DFT results

| compound | space group | system | theory | remark | result |
|---|---|---|---|---|---|
| SbSiTe3 | R-3 | - | r2SCAN+rVV10 and r2SCAN | - | electron Fröhlich coupling constant 0.347; polaronic binding energy of a conduction electron 5.8 meV; conduction-band polaron mass 0.15 m_0; hole polaron coupling constant (Froehlich alpha) 0.883; binding energy of the hole polaron 15 meV; polaron mass for holes 0.89 m_0 |
| CoZn | P4/mmm | - | r2SCAN | the magnetic order is undecided | maximum local magnetic moment 1.49 Bohr magnetons; magnetization 0.67 T; magnitude of the spin polarization at the Fermi level 1 % |
| CsPm(SO4)2 | P-3 | - | r2SCAN | - | electron DOS effective mass 3.0 m_0; Nc at room temperature 1.3e+20 cm^-3; spacing of the two lowest CBs 0.16 eV; hole mass 8.5 m_0; density of states effective mass of holes 15 m_0; 300 K effective density of valence-band states NV 1.4e+21 cm^-3 |
| Mg2ZrRh3 | P-3m1 | - | r2SCAN | - | modulus of rigidity (G) 69.0 GPa; E 179 GPa; Poisson's ratio 0.30; D_calc 7.90 g cm⁻³; bulk modulus −V(∂P/∂V) 148 GPa; AU 0.03 |
| alpha-SnO | P4/nmm | K–N defect pair (K_{Sn}–N_{O}) | HSE06 | - | net magnetic moment of the defect with charge -2 0 Bohr magnetons |
| Ca2YAu | P4mm | - | r2SCAN | - | DOS at the Fermi level (SOC included) 0.72 per eV per atom |
| NbFe4Rh | F-43m | - | r2SCAN | metallic, and in good metals electrons carry most of the heat | Pugh ratio (K/G) 2.18; longitudinal wave speed cL 5.85 km s⁻¹; transverse elastic wave velocity vt 3.12 km s⁻¹; average speed of sound 3.49 km s⁻¹; TD 441 K; κph,min 1.2 W/m·K |
| KV3O6(SeO3)2 | P6_3 | - | r2SCAN | - | mean Bader atomic volume of potassium 22.3 Å^3; mean Bader atomic volume of vanadium 6.5 Å^3; mean Bader atomic volume of selenium 15.8 Å^3; mean Bader atomic volume of oxygen 14.6 Å^3 |
| zeolite Li-ABW (LiAlSiO4·H2O) | - | (100) surface plane, outermost layer O, subsurface H2O, from the bulk band edges | r2SCAN | - | valence band maximum below the vacuum level 7.4 eV |
| TiSnO4 | Cm | vacancy on the O sublattice (V_{O}), Wyckoff position 2a (0.12, 0, 0.78) | r2SCAN with HSE06 band edges | further charges may be stable | E_ZPL (hole capture, initial charge +1) 3.20 eV; reorganisation energy λ for hole capture by a centre of charge +1 0.87 eV; mean phonon energy ħω for hole capture at q = +1 77 meV; Huang–Rhys factor (lower bound) for hole capture in the +1 charge state 11.4; classical nonradiative hole-trapping barrier (defect charge +1 before capture) 1.54 eV; vertical emission energy for radiative hole capture by the +1 state 2.32 eV |
| CuInSn2S4 | P2_1 | - | r2SCAN+rVV10 | - | formation energy -0.5 eV per atom |
| TiNi9Ga2 | P4/mmm | - | r2SCAN | - | volume scaling exponent of the magnetic moment 1.39; bulk modulus −V(∂P/∂V) 207 GPa |
| AuNiAgIn | F222 | - | PBEsol | - | cell volume per atom 16 Å3/atom |
| Sr7Mn4O15 | P2_1/c | - | r2SCAN+U | - | electron DOS effective mass 7.6 m_0; Nc at room temperature 5.3e+20 cm^-3; separation between the lowest conduction band and the next one of the same spin 0.02 eV; hole mass 23 m_0; density of states effective mass of holes 18 m_0; 300 K effective density of valence-band states NV 1.9e+21 cm^-3 |
| KPuO2(CO3) | P6_3/mmc | - | r2SCAN+U | - | minimum carbon–oxygen bond distance d_min 1.28 angstrom; minimum plutonium–oxygen bond distance d_min 1.80 angstrom; minimum potassium–oxygen bond distance d_min 2.99 angstrom |
| NaMn2Te4 | R-3m | - | r2SCAN+rVV10 | - | DOS at the Fermi level (SOC included) 0.25 per eV per atom |
| Na3Mg3Zr7NbN14 | R3 | - | PBEsol | - | magnetization M 0.0 μB/atom |
| Nb3Rh7 | C2/m | - | r2SCAN | - | magnetization M 0.0 μB/atom |
| GdCrI6 | C2 | - | r2SCAN+U+rVV10 | - | effective mass of holes at an angle of 9° to [101] 0.78 m_0; effective mass of holes at an angle of 8° to [10−1] 3.0 m_0; m*h,b 3.5 m_0 |
| PdTi3Te6 | R-3 | - | r2SCAN | - | electric field gradient Vzz at Pd 0.22 ×10²¹ V/m²; Pd-site field-gradient asymmetry parameter 0.00; modulus of the palladium nuclear quadrupole coupling e²Qq/h 3.44 MHz; highest ν_NQR(Pd) 1.03 MHz; electric field gradient Vzz at Te 14.6 ×10²¹ V/m²; Te-site field-gradient asymmetry parameter 0.37 |
| ordered ZnTe0.25Se0.75 | P-43m | Se on the Zn site (Se_{Zn}) | r2SCAN+rVV10 with HSE06 band edges | further charges may be stable | no. of unpaired electrons for defect charge +2 0.00; no. of unpaired electrons for defect charge +1 1; no. of unpaired electrons for defect charge 0 0.00; no. of unpaired electrons for defect charge -2 0.00 |
| Na2CaHfSe4 | P2/m | - | r2SCAN | - | minimum hafnium–selenium bond distance d_min 2.66 angstrom; minimum calcium–selenium bond distance d_min 2.89 angstrom; minimum sodium–selenium bond distance d_min 2.92 angstrom |
| GdCu5 | P6/mmm | - | r2SCAN | - | average Gd Bader charge 1.58 e; average Cu Bader charge -0.32 e |
| La5O2NS4 | C2/m | at 600 kelvin | r2SCAN | - | frequency at which the normalised accumulated lattice thermal conductivity reaches 50% 46 1/cm; frequency at which the normalised accumulated lattice thermal conductivity reaches 90% 117 1/cm |